Computed values

LaTh4N5 [I4/m] / r2SCAN, from the optical spectrum / intraband plasma energy ħω_p: 5.79 eV